Calculated properties

PET-OMat-S (machine-learned potential) predicts that Bi₄CuAu₄ (No. 121) has a unit cell volume (18 atoms) of 445.2 Å³ and a volume per atom of 24.74 Å³.
MACE-MPA-0 (machine-learned potential) gives ordered Mg₀.₄Zn₀.₆S (No. 160) a conventional cell volume (hexagonal axes, 30 atoms) of 642.6 Å³.
r2SCAN+rVV10 gives IrRbHCl₆ (No. 6) a conventional cell volume (9 atoms) of 229.0 Å³ and a volume per atom of 25.44 Å³.
r²SCAN gives YCoSi (I4/mmm) a cell volume V (12 atoms) of 214.0 Å³ and a volume per atom of 17.83 Å³.
PET-OMAD-S (machine-learned potential) gives HgAg₂Sr (No. 63) a conventional cell volume (Z = 4) of 375.1 Å³.
r²SCAN gives FeCuBr₂I₂ (No. 1) a volume of the conventional unit cell (Z = 1) of 201.9 Å³.
r²SCAN gives Cu₃YO₄ (No. 223) a cell volume (16 atoms) of 175.2 Å³ and a volume per atom of 10.95 Å³.
r²SCAN predicts that Al₃Co₂CaSi₄ (No. 164) has a volume of the unit cell of 164.6 Å³, a number of atoms in the cell of 10 and a volume per atom of 16.46 Å³.
HSE predicts that Li3AgGe2O6 (P21) has a conventional cell volume of 288.1 Å³, a number of formula units Z of 2 and a volume per atom of 12.00 Å³.
r2SCAN+rVV10 predicts that ThTe₂ (No. 189) has a unit-cell volume of 282.4 Å³ and a number of formula units Z of 3.
r²SCAN gives In₂Zn₄Ca₃ (No. 12) a unit cell volume (18 atoms) of 413.8 Å³.
r2SCAN+rVV10 predicts that C₆H₆IN (No. 145) has a conventional cell volume of 478.8 Å³ and a number of atoms in the cell of 42.